With PBEsol+DMFT, we obtain for orthorhombic Au$_{2}$Mo in #63 a largest persistent d-electron local moment in the paramagnet of 0.316 μB, a max. d-shell μ$_{inst}$ of 1.871 μB and a mass enhancement m*/m of 1.200.